Calculated properties

At the r²SCAN level, a-ZrO2 with a MoPt metal gate (remark: a learned potential made the glass) shows a work function of the parted electrode of 4.387 eV and a unrelaxed work of separation of 2.645 J/m².